Simulation summary

* VPt₂/Ge(111): r²SCAN with HSE06 band edges (remark: this method failed its lab check) n-type Schottky barrier height 0.63 eV, p-type Schottky barrier height 0.02 eV
* MgSrF₄ (Cmc2₁), scandium at the magnesium position (Sc_Mg): r²SCAN with HSE06 band edges PL band width W(300 K) for hole capture by the 0 state 0.85 eV
* Cr₃AlMn₂S₈ (R-3m): r²SCAN Mn RMS displacement per axis at 0 K 0.046 Å, Al RMS displacement per axis at 0 K 0.052 Å, Cr RMS displacement per axis at 0 K 0.041 Å, S RMS displacement per axis at 0 K 0.048 Å
* Fr₂IBr (R-3m): r²SCAN+rVV10 E_above_hull 58 meV per atom, theoretical density 4.96 g/cm3, ΔEf with SOC -1.805 eV atom⁻¹
* C₁₄H₁₀F₆N₆ (C2/c): r²SCAN+rVV10 hole eff. mass (8° from ab-plane normal) 1.7 m₀, hole band mass in a direction inclined at 8° to [100] 5.0 m₀
* BaMgTe2O7 (Ama2), N on O's site, site 4b at 0.25 0.49 0.96: HSE06 (remark: further charges may be stable) transition level ε(+3/+1) measured from the VBM 1.05 eV, transition level ε(+3/+1) measured down from the CBM 2.76 eV, transition level ε(+1/0) measured from the VBM 1.82 eV, transition level ε(+1/0) measured down from the CBM 1.99 eV, transition level ε(0/-1) measured from the VBM 2.05 eV, transition level ε(0/-1) measured down from the CBM 1.76 eV
* Rh₂ErB₂C (I4/mmm): r²SCAN single-crystal elastic constant C11 296 GPa, single-crystal elastic constant C12 186 GPa, single-crystal elastic constant C13 172 GPa, single-crystal elastic constant C33 312 GPa, single-crystal elastic constant C44 22.4 GPa, single-crystal elastic constant C66 152 GPa
* Sc4Pt3Ge (R-3m): r²SCAN width of the energy range where the principal components of Re ε differ in sign 0.00 eV, avg. Im ε_inter for λ from 800 to 2500 nm 29
* Na₂MnU₂(C₂O₄)₆·4H₂O (P-1): r²SCAN+U volume magnetization μ0M 0.18 T
* Ni₄Ru₃FeTi₄Mg₄ (P-43m): r²SCAN theoretical density 6.714 g/cm3, average nearest-neighbor distance ⟨dNN⟩ 2.593 Å, unit cell dimension a 6.021 Å, average distance from the Ti site to its 14 nearest neighbors 2.780 Å
* amorphous 39.2SnO₂-17.6Ga₂O₃-30.1ZnO-13.1In₂O₃ (mol%): r²SCAN+rVV10 (remark: a learned potential made the glass) density (d) 6.083 g/cm3, elastic modulus 109.972 GPa, ⟨CN_cation⟩ 5.098, average nearest-neighbor bond length 2.028 Å, E_form -1.781 eV atom⁻¹
* hexagonal BaZrSe3 (P63/mmc): r²SCAN+rVV10 volume-normalised absorption cross-section of a small spherical particle in water over 400–700 nm 9.7 μm²/μm³, volume-normalised absorption cross-section of a small spherical particle in water over 700–1350 nm 4.4 μm²/μm³
* Ba3LaIrO6 (R-3c): r²SCAN shifted to the HSE06 gap E_onset (direct absorption, α = 1/μm) 3.14 eV, theoretical optical absorption onset relative to Eg 0.22 eV, E_onset (direct absorption, α = 10/μm) 3.77 eV, α_direct at λ = 589 nm 0.00 per μm, photovoltaic efficiency limit of a 0.5 μm film from direct optical transitions 2.9 %
* InLiP₂O₇ (P2₁): r²SCAN root-mean-square displacement of phosphorus atoms along a at 298 K 0.075 Å, √⟨u_b²⟩ of P at 298 K 0.077 Å, rms displacement of P along c at 298 K 0.074 Å, root-mean-square displacement of oxygen atoms along a at 298 K 0.104 Å, √⟨u_b²⟩ of O at 298 K 0.097 Å, rms displacement of O along c at 298 K 0.107 Å
* Ga₄Ca₃Ge₂ (C2/m): r²SCAN calcium 3d density of states at the Fermi energy per eV per calcium atom 0.29, gallium 4s density of states at the Fermi energy per eV per gallium atom 0.019, gallium 4p density of states at the Fermi energy per eV per gallium atom 0.21, germanium 4s density of states at the Fermi energy per eV per germanium atom 0.010, germanium 4p density of states at the Fermi energy per eV per germanium atom 0.12
* amorphous Ta79Cu15Ti6: r²SCAN (remark: a learned potential made the glass; some cells are partly ordered) electrical resistivity at 300 K from the Kubo-Greenwood formula 146 μΩ-cm